{"formula": "cubic dizirconium carbide", "xc": "r2SCAN meta-GGA", "unit-cell volume (48 atoms) [Å³]": 838.6}